MACE-MPA-0 (machine-learned potential) gives ZnBeSe2 in #26 an average volume per atom of 21 Å³ per atom.

MACE-MPA-0+D3(BJ) (machine-learned potential) gives Ca2SrO3 in #164 an average volume per atom of 15 Å³ per atom.